PET-MAD-S 1.6 (machine-learned potential) gives Al<sub>2</sub>CTi<sub>6</sub> (P4/mmm) an energy of formation of -0.5 eV/atom.

r2SCAN gives the 193Ir Mössbauer resonance in Ba<sub>3</sub>IrO<sub>6</sub>Tl (R-3c) an isomer shift against Ir metal (Ir) of -1.39 mm/s.

r2SCAN gives CaF<sub>4</sub>Sn (P4/nmm) a net moment of 0.0 μB/atom.

r2SCAN predicts that Ge<sub>3</sub>NiP<sub>4</sub> (I-42m) has an interband ε2 (3 eV) of 15 and an interband ε2 (5 eV) of 15.

r²SCAN+rVV10 predicts that amorphous La<sub>0.52</sub>Nb<sub>0.48</sub>O<sub>1.98</sub> (remark: a learned potential made the glass) has an electronic dielectric constant of 4.35 and a static dielectric constant of 23.2.

r²SCAN+rVV10 gives Ag<sub>3</sub>IS<sub>3</sub>Te (R3m) an electron mass (in the ab plane) of 0.25 m_e and an electron mass (along c) of 0.41 m_e.

r²SCAN with spin–orbit coupling gives HfSeS (P3m1) (remark: The undoped crystal's own electrons and holes change the coefficient by 10 μV/K or more up to 10¹⁸ per cm³ at 900 K, and the second set's often at heavier doping and lower temperature too. Those values hang on the gap, and on giving electrons and holes the same relaxation time. r2SCAN usually makes a gap too narrow. HSE06 gives these bands a gap of 1.28 eV) a undoped Seebeck coefficient (600 K) of 43 μV/K and a undoped Seebeck coefficient (900 K) of -22 μV/K.

PET-OMat-S (machine-learned potential) gives CuPtSrZn (R3m) a shear modulus (Hill average) of 23.09 GPa, a Young's modulus (Hill average) of 60.29 GPa, an elastic constant C11 of 122.3 GPa, an elastic constant C12 of 60.08 GPa, an elastic constant C13 of 15.24 GPa and an elastic constant C33 of 72.90 GPa.

MVS predicts that GeLiPdY (F-43m) has a hole mass (harmonic mean over directions) of 0.171 m_e.

PBEsol gives the AgBr<sub>4</sub>H<sub>2</sub>Rb (0 1 0) surface (I222) (12.1 Å slab) a surface electron affinity of 2.9 eV.

r2SCAN gives InRu<sub>5</sub>Si<sub>2</sub>Y<sub>2</sub> (P4/mbm) a unscreened plasma energy of free electrons of 3.20 eV, a least unscreened plasma energy over polarisations of 2.20 eV, a lowest plasmon of 18.64 eV, a sunlight absorbed by an opaque piece of 51 %, a daylight through a 10 nm film of 29 % and a width of hyperbolic range of 0.00 eV.

r²SCAN+rVV10, from the Fermi surface predicts that Ge<sub>2</sub>Te<sub>3</sub> (R-3m) has a mean plasma frequency of 4.35 eV.